| formula | theory | volume of the unit cell (12 atoms) [Å³] |
|---|---|---|
| pyrite-type PdAs2 | PET-MAD-S 1.6 (machine-learned potential) | 221.8 |